| compound | symmetry | functional | remark | unit cell volume (Z = 3) [Å³] |
|---|---|---|---|---|
| hexagonal ZnS | P6422, #181 | Stillinger-Weber (force field) | doubtful: it relaxed to a cell whose proportions differ from the given one's by over 8% | 111.0 |